crystal; space group; system; theory; result
cubic Co3Ga; #221; (001)-plane biaxial strain: +2%; PBEsol+SOC; computed Eg 0.0 eV
tetragonal Ge2MnPd7; #139; -; DFT (r2SCAN); magnetic moment 0.0 μB per atom